Task: estimate the rev-vdW-DF2 result for tetragonal Au1 Cl1 in I4$_{1}$/amd.
Answer: unit cell volume 402.1 Å³, number of formula units Z 8 and volume per atom 25.13 Å³

Task: estimate the hybrid DFT (HSE06) result for Hf2Bi3Sb3 in Cm.
Answer: cell volume V (Z = 2) 416.6 Å³

Task: estimate the PET-OMat-S (machine-learned potential) result for orthorhombic Si1 Zr1 in Cmmm.
Answer: cell volume V (Z = 2) 72.78 Å³ and volume per atom 18.20 Å³

Q: What does rSCAN give for cubic Ag1 Ca1 in Pm$\bar{3}$m?
A: The unit cell volume is 50.36 Å³, the number of formula units Z is 1 and the volume per atom is 25.18 Å³.

Q: What does DFT (LDA) give for trigonal S2 Se4 Ti1 Zr2 in P3m1?
A: The unit cell volume (9 atoms) is 195.0 Å³.

Q: What does PET-OMAD-S+D3(BJ) (machine-learned potential) give for K3P in P63/mmc?
A: The cell volume V (8 atoms) is 252.2 Å³.

Q: What does PBE+D3 give for PbLa2Cu2O6 in I4/mmm?
A: The volume of the conventional unit cell is 298.8 Å³, the number of atoms in the cell is 22 and the volume per atom is 13.58 Å³.

Q: What does AM05 give for tetragonal Ga2 Mg1 Sb4 Si1 in I$\bar{4}$2m?
A: The cell volume (Z = 2) is 472.4 Å³.

Q: What does DFT (PBE) give for orthorhombic Pb1 Pt3 S4 in Pmmm?
A: The cell volume V is 175.7 Å³ and the number of atoms in the cell is 8.

Q: What does r2SCAN+rVV10 give for monoclinic F5 H4 K1 in C2/m?
A: The cell volume V (Z = 4) is 431.6 Å³ and the volume per atom is 10.79 Å³.

Task: estimate the DFT (r2SCAN) result for orthorhombic Au1 C1 Ti3 in Cmcm.
Answer: conventional cell volume 291.4 Å³, number of atoms in the cell 20 and volume per atom 14.57 Å³

Q: What does DFT (r2SCAN) give for cubic N1 Nb1 in Fm$\bar{3}$m?
A: The unit cell volume is 85.84 Å³ and the number of formula units Z is 4.